Formula, Symmetry, Theory, Result
Zn₂VIO₇, "Pc, monoclinic", r²SCAN, electron Fröhlich coupling constant 3.84; binding energy of the electron polaron 223 meV; electron polaron effective mass 5.3 m0; effective LO phonon energy ħω_LO 55 meV
YBi₂O₄Cl, "P4/mmm, tetragonal", r²SCAN, electron Fröhlich coupling constant 1.47; binding energy of the electron polaron 72 meV; electron polaron effective mass 0.38 m0; valence-band Fröhlich constant 2.90; hole polaron binding energy 145 meV; polaron-renormalised hole mass 2.0 m0